[HSE06] a-O0.625Al0.25Hf0.125, V_Al defect, mean over sites (remark: this method missed its lab check; a learned potential made the glass): vertical charge transition level above the VBM, charge -2 to -3 = 3.74 eV, energy separation from the vertical -2 → -3 level up to the conduction band edge = 1.99 eV